Computed values

compound  space group  method  result
Br3Y  P6_3/m, hexagonal  PBEsol  unit cell volume (8 atoms) 232.7 Å³
AsBr5Cs2  I4mm, tetragonal  SCAN+rVV10  unit cell volume 611.5 Å³; number of atoms in the cell 16; volume per atom 38.22 Å³
HfSc3In4  I4/mmm  PBEsol  conventional cell volume 341.0 Å³; number of atoms in the cell 16
BaCu3Ga4  P4/mmm, tetragonal  PET-OMat-S (machine-learned potential)  volume of the conventional unit cell 154.7 Å³; number of atoms in the cell 8